First-principles data

Task: estimate the r²SCAN+U result for monoclinic Ba2NiO6Po (space group C2/m, #12).
Answer: density of states effective mass for electrons 0.58 m0, 300 K effective density of conduction-band states NC 1.1e+19 cm⁻³, gap to the next-higher conduction band in the same spin channel 0.63 eV, effective hole mass 2.2 m0, mdh* 3.8 m0 and effective density of states for holes at T = 300 K 1.9e+20 cm⁻³

Task: estimate the r2SCAN result for orthorhombic Na2PtSe2 (space group Cmc21, #36).
Answer: density of states effective mass for electrons 1.9 m0, 300 K effective density of conduction-band states NC 6.3e+19 cm⁻³, spacing of the two lowest CBs 0.29 eV, effective hole mass 1.6 m0, mdh* 1.8 m0 and effective density of states for holes at T = 300 K 6.3e+19 cm⁻³

Q: What does r2SCAN give for trigonal AgCsF6Tc (space group P-31c, #163)?
A: The density of states effective mass for electrons is 25 m0, the 300 K effective density of conduction-band states NC is 3.2e+21 cm⁻³, the gap to the next-higher conduction band in the same spin channel is 0.00 eV, the mdh* is 25 m0, the effective density of states for holes at T = 300 K is 3.2e+21 cm⁻³ and the E(VB) − E(VB−1) in the spin channel of the valence-band maximum is 0.00 eV.

Q: What does r2SCAN give for Ba3TeO4Cl2 (space group Amm2)?
A: The density of states effective mass for electrons is 2.7 m0, the 300 K effective density of conduction-band states NC is 1.1e+20 cm⁻³, the spacing of the two lowest CBs is 0.66 eV, the effective hole mass is 4.8 m0, the mdh* is 6.2 m0 and the effective density of states for holes at T = 300 K is 3.8e+20 cm⁻³.

Q: What does r2SCAN give for rhombohedral BiIn2LiO6 (space group R3, #146)?
A: The density of states effective mass for electrons is 0.26 m0, the 300 K effective density of conduction-band states NC is 3.4e+18 cm⁻³, the spacing of the two lowest CBs is 3.68 eV, the effective hole mass is 4.3 m0, the mdh* is 15 m0 and the effective density of states for holes at T = 300 K is 1.5e+21 cm⁻³.

Q: What does r2SCAN give for rhombohedral ordered Sr3.5Ca0.5IrO6 (space group R32, #155)?
A: The density of states effective mass for electrons is 4.1 m0, the 300 K effective density of conduction-band states NC is 2.1e+20 cm⁻³, the gap to the next-higher conduction band in the same spin channel is 0.01 eV, the E_CBM(opposite spin) − E_CBM is 2.68 eV, the effective hole mass is 2.6 m0 and the mdh* is 3.5 m0.

Q: What does r²SCAN+U+rVV10 give for tetragonal Cl7Mn2Tl3 (space group I4/mmm, #139)?
A: The density of states effective mass for electrons is 2.0 m0, the 300 K effective density of conduction-band states NC is 7.1e+19 cm⁻³, the gap to the next-higher conduction band in the same spin channel is 0.00 eV, the effective hole mass is 4.1 m0, the mdh* is 8.6 m0 and the effective density of states for holes at T = 300 K is 6.3e+20 cm⁻³.

Task: estimate the r²SCAN+rVV10 result for Ra2CuO2Br (space group R-3m).
Answer: density of states effective mass for electrons 0.51 m0, 300 K effective density of conduction-band states NC 9.3e+18 cm⁻³, spacing of the two lowest CBs 1.35 eV, effective hole mass 10 m0, mdh* 18 m0 and effective density of states for holes at T = 300 K 1.9e+21 cm⁻³

Task: estimate the r²SCAN+rVV10 result for trigonal Br2I4Sn3 (space group P-3m1, #164).
Answer: density of states effective mass for electrons 0.63 m0, 300 K effective density of conduction-band states NC 1.3e+19 cm⁻³, spacing of the two lowest CBs 0.11 eV, effective hole mass 3.3 m0, mdh* 6.7 m0 and effective density of states for holes at T = 300 K 4.3e+20 cm⁻³

Task: estimate the r²SCAN+rVV10 result for rhombohedral CmTlPo2 (space group R-3m, #166).
Answer: density of states effective mass for electrons 1.7 m0, 300 K effective density of conduction-band states NC 5.7e+19 cm⁻³, gap to the next-higher conduction band in the same spin channel 0.19 eV, effective hole mass 0.26 m0, mdh* 0.26 m0 and effective density of states for holes at T = 300 K 3.3e+18 cm⁻³

Q: What does r2SCAN give for orthorhombic ClO2Rb (space group Cmcm, #63)?
A: The density of states effective mass for electrons is 1.9 m0, the 300 K effective density of conduction-band states NC is 6.3e+19 cm⁻³, the spacing of the two lowest CBs is 0.00 eV, the effective hole mass is 2.2 m0, the mdh* is 2.1 m0 and the effective density of states for holes at T = 300 K is 7.7e+19 cm⁻³.

Q: What does r²SCAN+U give for monoclinic Fe3Li4O12Te (space group P2, #3)?
A: The density of states effective mass for electrons is 12 m0, the 300 K effective density of conduction-band states NC is 9.9e+20 cm⁻³, the gap to the next-higher conduction band in the same spin channel is 0.03 eV, the effective hole mass is 11 m0, the mdh* is 9.7 m0 and the effective density of states for holes at T = 300 K is 7.5e+20 cm⁻³.

Q: What does r²SCAN+rVV10 give for monoclinic Cl4KSb (space group C2/c, #15)?
A: The density of states effective mass for electrons is 3.0 m0, the 300 K effective density of conduction-band states NC is 1.3e+20 cm⁻³, the spacing of the two lowest CBs is 0.83 eV, the effective hole mass is 1.4 m0, the mdh* is 3.4 m0 and the effective density of states for holes at T = 300 K is 1.6e+20 cm⁻³.

Q: What does r2SCAN give for orthorhombic AsCaMn2N (space group Cmcm, #63)?
A: The density of states effective mass for electrons is 1.7 m0, the 300 K effective density of conduction-band states NC is 5.7e+19 cm⁻³, the gap to the next-higher conduction band in the same spin channel is 0.06 eV, the effective hole mass is 1.4 m0, the mdh* is 4.1 m0 and the effective density of states for holes at T = 300 K is 2e+20 cm⁻³.

Q: What does r²SCAN+rVV10 give for triclinic C4H16B5NO11 (space group P1, #1)?
A: The density of states effective mass for electrons is 0.72 m0, the 300 K effective density of conduction-band states NC is 1.5e+19 cm⁻³, the spacing of the two lowest CBs is 1.14 eV, the effective hole mass is 15 m0, the mdh* is 12 m0 and the effective density of states for holes at T = 300 K is 1e+21 cm⁻³.

Q: What does r2SCAN give for triclinic Ag2F8KZr (space group P-1, #2)?
A: The density of states effective mass for electrons is 17 m0, the 300 K effective density of conduction-band states NC is 1.8e+21 cm⁻³, the gap to the next-higher conduction band in the same spin channel is 3.18 eV, the effective hole mass is 28 m0, the mdh* is 12 m0 and the effective density of states for holes at T = 300 K is 1e+21 cm⁻³.

Task: estimate the r²SCAN+U result for tetragonal FeHfO6Sb (space group P42nm, #102).
Answer: density of states effective mass for electrons 7.5 m0, 300 K effective density of conduction-band states NC 5.2e+20 cm⁻³, gap to the next-higher conduction band in the same spin channel 0.11 eV, effective hole mass 1.9 m0, mdh* 1.8 m0 and effective density of states for holes at T = 300 K 6.3e+19 cm⁻³

Task: estimate the r2SCAN result for LiAuS (space group Fddd).
Answer: density of states effective mass for electrons 0.25 m0, 300 K effective density of conduction-band states NC 3e+18 cm⁻³, spacing of the two lowest CBs 0.69 eV, effective hole mass 0.78 m0, mdh* 1.5 m0 and effective density of states for holes at T = 300 K 4.4e+19 cm⁻³

Q: What does r2SCAN give for trigonal BaCaO6Os (space group P312, #149)?
A: The density of states effective mass for electrons is 1.5 m0, the 300 K effective density of conduction-band states NC is 4.4e+19 cm⁻³, the spacing of the two lowest CBs is 0.29 eV, the effective hole mass is 4.3 m0, the mdh* is 3.9 m0 and the effective density of states for holes at T = 300 K is 1.9e+20 cm⁻³.

Task: estimate the r²SCAN+rVV10 result for triclinic C14H18Cl2CrN2 (space group P-1, #2).
Answer: density of states effective mass for electrons 2.3 m0, 300 K effective density of conduction-band states NC 8.7e+19 cm⁻³, gap to the next-higher conduction band in the same spin channel 0.16 eV, E_CBM(opposite spin) − E_CBM 0.11 eV, mdh* 13 m0 and effective density of states for holes at T = 300 K 1.1e+21 cm⁻³

Q: What does r²SCAN+rVV10 give for monoclinic C13H10O4S2 (space group P21/m, #11)?
A: The density of states effective mass for electrons is 3.6 m0, the 300 K effective density of conduction-band states NC is 1.7e+20 cm⁻³, the spacing of the two lowest CBs is 0.03 eV, the effective hole mass is 1.7 m0, the mdh* is 2.8 m0 and the effective density of states for holes at T = 300 K is 1.2e+20 cm⁻³.

Q: What does r2SCAN give for HoCrO4F (space group C2/m)?
A: The density of states effective mass for electrons is 2.2 m0, the 300 K effective density of conduction-band states NC is 8e+19 cm⁻³, the spacing of the two lowest CBs is 0.13 eV, the effective hole mass is 7.7 m0, the mdh* is 12 m0 and the effective density of states for holes at T = 300 K is 1e+21 cm⁻³.

Q: What does r2SCAN give for orthorhombic Fe2RaS3 (space group Amm2, #38)?
A: The density of states effective mass for electrons is 16 m0, the 300 K effective density of conduction-band states NC is 1.6e+21 cm⁻³, the gap to the next-higher conduction band in the same spin channel is 0.00 eV, the effective hole mass is 12 m0, the mdh* is 11 m0 and the effective density of states for holes at T = 300 K is 8.9e+20 cm⁻³.

Q: What does r2SCAN give for monoclinic FLa2O5Sb (space group P21/c, #14)?
A: The density of states effective mass for electrons is 1.0 m0, the 300 K effective density of conduction-band states NC is 2.6e+19 cm⁻³, the spacing of the two lowest CBs is 0.12 eV, the effective hole mass is 6.1 m0, the mdh* is 8.6 m0 and the effective density of states for holes at T = 300 K is 6.3e+20 cm⁻³.

Q: What does r2SCAN give for monoclinic Cs2F10H4Ti (space group P21/c, #14)?
A: The density of states effective mass for electrons is 31 m0, the 300 K effective density of conduction-band states NC is 4.2e+21 cm⁻³, the spacing of the two lowest CBs is 0.00 eV, the effective hole mass is 33 m0, the mdh* is 19 m0 and the effective density of states for holes at T = 300 K is 2.1e+21 cm⁻³.

Q: What does r²SCAN+rVV10 give for Rb3BS3 (space group P21/c)?
A: The density of states effective mass for electrons is 8.1 m0, the 300 K effective density of conduction-band states NC is 5.8e+20 cm⁻³, the spacing of the two lowest CBs is 0.00 eV, the effective hole mass is 6.7 m0, the mdh* is 9.5 m0 and the effective density of states for holes at T = 300 K is 7.3e+20 cm⁻³.

Task: estimate the r2SCAN result for Rb2NpPuO6 (space group Fm-3m).
Answer: density of states effective mass for electrons 4.5 m0, 300 K effective density of conduction-band states NC 2.4e+20 cm⁻³, gap to the next-higher conduction band in the same spin channel 0.04 eV, effective hole mass 21 m0, mdh* 12 m0 and effective density of states for holes at T = 300 K 1e+21 cm⁻³

Task: estimate the r²SCAN+rVV10 result for monoclinic CaCs2PaSe4 (space group P2/m, #10).
Answer: density of states effective mass for electrons 1.2 m0, 300 K effective density of conduction-band states NC 3.2e+19 cm⁻³, gap to the next-higher conduction band in the same spin channel 0.19 eV, mdh* 24 m0, effective density of states for holes at T = 300 K 3e+21 cm⁻³ and E(VB) − E(VB−1) in the spin channel of the valence-band maximum 1.47 eV

Task: estimate the r²SCAN+rVV10 result for monoclinic Br5CeLi (space group C2/c, #15).
Answer: density of states effective mass for electrons 50 m0, 300 K effective density of conduction-band states NC 8.8e+21 cm⁻³, spacing of the two lowest CBs 0.00 eV, effective hole mass 4.3 m0, mdh* 7.0 m0 and effective density of states for holes at T = 300 K 4.7e+20 cm⁻³

Task: estimate the r²SCAN+rVV10 result for trigonal Br6Li2Np (space group P-31c, #163).
Answer: density of states effective mass for electrons 24 m0, 300 K effective density of conduction-band states NC 2.9e+21 cm⁻³, gap to the next-higher conduction band in the same spin channel 0.00 eV, effective hole mass 20 m0, mdh* 13 m0 and effective density of states for holes at T = 300 K 1.2e+21 cm⁻³

Q: What does r²SCAN+rVV10 give for tetragonal Cl12Cs4SbTl (space group I41/amd, #141)?
A: The density of states effective mass for electrons is 0.77 m0, the 300 K effective density of conduction-band states NC is 1.7e+19 cm⁻³, the spacing of the two lowest CBs is 0.39 eV, the effective hole mass is 7.1 m0, the mdh* is 6.5 m0 and the effective density of states for holes at T = 300 K is 4.2e+20 cm⁻³.

Task: estimate the r²SCAN+rVV10 result for CsRbCaBr4 (space group I4mm).
Answer: density of states effective mass for electrons 0.39 m0, 300 K effective density of conduction-band states NC 6.1e+18 cm⁻³, spacing of the two lowest CBs 0.25 eV, effective hole mass 4.2 m0, mdh* 5.7 m0 and effective density of states for holes at T = 300 K 3.4e+20 cm⁻³